DFT results

| compound | symmetry | method | result |
|---|---|---|---|
| Ga3V8Mo4S24 | P1 | r2SCAN meta-GGA | effective density of valence states at 300 K 5.9e+20 per cm³; distance to the next valence band of its spin 0.10 eV; distance to the valence top of the other spin 0.04 eV |
| CdZnTe₂ (001) with a ScPd₂Ga overlayer | - | r2SCAN meta-GGA | interface energy 0.16 J/m² |
| HgScNpO₆ | P312 | r2SCAN meta-GGA | formation energy -2.40 eV per atom |
| ordered Ta₀.₅Nb₀.₅O₂ | C2/m | r2SCAN meta-GGA | shear modulus 112 GPa; Young's modulus 286 GPa |